* YbHg3 in P63/mmc: PBEsol unit-cell volume (Z = 2) 181.2 Å³
* monoclinic Fe4CoNi in Pm: PBEsol unit-cell volume (6 atoms) 66.39 Å³, volume per atom 11.06 Å³
* trigonal MnAg2P2 in P-3m1: r²SCAN unit-cell volume 86.00 Å³, number of formula units Z 1, volume per atom 17.20 Å³
* Ge2BC2 in I4/mmm: SevenNet-l3i5 (machine-learned potential) unit-cell volume (Z = 2) 112.1 Å³
* trigonal Ca4SnO5 in P-3m1: r²SCAN unit-cell volume (Z = 1) 143.2 Å³
* β-NiZn in Pm-3m: LDA unit-cell volume (2 atoms) 22.26 Å³
* Pt2Ni3Si4 in P3m1: HSE06 (remark: doubtful: it relaxed to a cell whose proportions differ from the given one's by over 8%) unit-cell volume 124.0 Å³, number of formula units Z 1, volume per atom 13.78 Å³
* cubic VFeRhGa in F-43m: revTPSS unit-cell volume 201.8 Å³, number of atoms in the cell 16
* orthorhombic Ni3Rh2 in Immm: r²SCAN unit-cell volume (10 atoms) 120.7 Å³
* MgIr2P2 in I4/mmm: r²SCAN unit-cell volume 149.5 Å³, number of atoms in the cell 10
* tetragonal Cs2RuBrCl5 in I4mm: PBEsol unit-cell volume (Z = 2) 531.2 Å³
* cubic SrWF6 in Fm-3m: PET-OMat-S (machine-learned potential) unit-cell volume (Z = 4) 703.7 Å³
* monoclinic Mg5PaN5 in C2/m: r²SCAN unit-cell volume 283.8 Å³, number of atoms in the cell 22
* monoclinic Ta5Ni2Ge3 in P21/m: r²SCAN unit-cell volume (20 atoms) 309.0 Å³
* CsTaO3 in Cmmm: HSE06 unit-cell volume (Z = 4) 295.6 Å³
* cubic Cu3O4 in Pm-3n: r²SCAN unit-cell volume (14 atoms) 143.9 Å³, volume per atom 10.28 Å³